Simulation summary

crystal  space group  functional  result  observed
Ca$_2$Cu$_2$SbP  P-6m2, #187  DFT (r2SCAN)  bulk modulus K 67 GPa  -
NiMnO$_3$  C2/m, #12  hybrid DFT (HSE06)  maximum local magnetic moment 2.65 Bohr magnetons; μ_0M_s 0.68 T; energy by which FM order is favored over the best competing order -25 meV per magnetic atom  NiMnO3 (R-3): ordered moment 2.2 μB (for Mn, neutron diffraction); NiMnO3 (ilmenite, R-3): saturation magnetisation 0.126 T (298 K)
KZnF$_3$(110)/BaSrTi$_2$O$_6$(100) [perovskite (110)] heterostructure, fit 2  -  r2SCAN+rVV10 with HSE06 band edges  valence band discontinuity ΔE$_v$ (positive if higher in KZnF$_3$) -1.78 eV; conduction band discontinuity ΔE$_c$ (positive if higher in KZnF$_3$) 1.30 eV  -
Mo$_2$InGaO$_6$  Pm, #6  DFT (r2SCAN)  net magnetic moment μ 0.40 μB/atom  -